DFT results

| Formula | Space group | Case | Theory | Remark | Result |
|---|---|---|---|---|---|
| Ti2TeS3 | Pm | - | r2SCAN+rVV10 | - | L* 67; a* value 1; CIELAB b* 4; C* value in CIELAB color space 4 |
| K2NaGaSb2 | Ibam, no. 72 | - | r2SCAN+rVV10 shifted to the HSE06 gap | - | theoretical absorption onset relative to the band gap 0.50 eV; direct absorption onset at α = 10 μm⁻¹ 2.02 eV; direct-transition absorption coefficient α(589 nm) 16 per μm; photovoltaic efficiency limit of a 0.5 μm film from direct optical transitions 20.1 % |
| Ru2P2Se | C2/m, no. 12 | - | r2SCAN+rVV10 | - | enthalpy of formation -0.37 eV/atom |
| non-crystalline Si0.41Mg0.31Al0.28O1.55 | - | - | r2SCAN+rVV10 | a learned potential made the glass | phonon heat capacity Cv(100 K) in the harmonic approximation 0.264 J/(g K); phonon heat capacity Cv(150 K) in the harmonic approximation 0.437 J/(g K); phonon heat capacity Cv(200 K) in the harmonic approximation 0.582 J/(g K); phonon heat capacity Cv(250 K) in the harmonic approximation 0.699 J/(g K); phonon heat capacity Cv(300 K) in the harmonic approximation 0.793 J/(g K); phonon heat capacity Cv(400 K) in the harmonic approximation 0.928 J/(g K) |
| EuBi2O4Br | P4/mmm, no. 123 | - | r2SCAN and HSE06 | - | wavenumber of the most intense infrared band 282 cm⁻¹; band strength A of the most intense IR absorption 4351 km/mol; total IR intensity 6656 km/mol; highest infrared-active longitudinal optical mode frequency 524 cm⁻¹ |
| ordered Cd0.5Hg0.5Se | Cm, no. 8 | (001)-plane biaxial strain: -0.75% | Stillinger-Weber (force field) | - | lowest optical phonon frequency at Γ (imaginary shown as negative) 53.12 cm⁻¹ |
| Hf3TaMn8 | P1 | - | r²SCAN | - | magnetization M 0.00 μ_B/atom |
| PbRuF6 | P-1, no. 2 | - | r²SCAN | - | E_above_hull 14 meV per atom; E_coh per atom 4.02 eV/atom; mass density 5.66 g/cm3; ΔEf with SOC -2.171 eV/atom |
| In2SMoO8 | Cmmm, no. 65 | - | r²SCAN | - | mass density 6.112 g/cm3; average nearest-neighbor distance ⟨dNN⟩ 1.824 Å; unit-cell parameter a 6.496 Å; lattice constant b 6.679 Å; cell length c 6.081 Å; mean S-site bond distance (CN = 6) 1.729 Å |
| CuTlGeS4 | I-4 | - | DFT-LDA | - | volume 21.5 Å³/atom |
| nitrosonium hexafluorophosphate | R3, no. 146 | (11-20) surface plane | r2SCAN+rVV10 | - | γ_surf 0.13 J/m^2 |
| R-3m Ca2PI(10-14) on top of F-43m InP(110) | - | - | r2SCAN+rVV10 with HSE06 band edges | - | valence band discontinuity ΔEv (positive if higher in Ca2PI) -0.315 eV; conduction band discontinuity ΔEc (positive if higher in Ca2PI) 0.628 eV |
| Y2GaSi2 | Immm, no. 71 | - | r²SCAN | - | elastic constant C44 45.7 GPa; elastic constant C55 82.8 GPa; elastic constant C66 49.1 GPa |
| Ba2CdPoO6 | Fm-3m | - | r2SCAN shifted to the HSE06 gap | - | direct-transition absorption coefficient α(589 nm) 6.5 per μm; photovoltaic efficiency limit of a 0.5 μm film from direct optical transitions 16.4 % |
| Li2Ni3AsO8 | R-3, no. 148 | - | r2SCAN+U | - | shortest As–O distance 1.84 Å; shortest Ni–O distance 1.88 Å; shortest Li–O distance 1.95 Å |
| AsSe2 | C2/m, no. 12 | two-dimensional (2D) nanosheet, 1L nanosheet | r2SCAN+D3(BJ) | - | effective mass of electrons 0.36 m_0 |